Co2AgGe4 in R-3m, No. 166 was studied in PET-OMat-S (machine-learned potential), where its formation energy per atom equals -0.07 eV atom⁻¹.

Within DFT-r2SCAN, YScIr in Pnma, No. 62 is found to have an ε_2^inter(0.5 eV) of 57, an ε_2^inter(0.75 eV) of 32, an ε_2^inter(1 eV) of 28, an ε_2^inter(1.25 eV) of 22, an ε_2^inter(1.5 eV) of 25 and an ε_2^inter(2 eV) of 15.

SrHCl3 in P21/c was studied in DFT-r2SCAN, where its m*_DOS (electrons) equals 0.43 m_e, its effective density of states for electrons at T = 300 K equals 7.2e+18 cm^-3, its energy of the next conduction band above the lowest one equals 0.30 eV, its hole effective mass equals 4.8 m_e, its m_dh* equals 5.4 m_e and its N_v at 300 K equals 3.2e+20 cm^-3.

Cs2NiFeS4 in Fddd, No. 70 was studied in r2SCAN+rVV10, where its ΔE to next VB (same spin) equals 0.00 eV.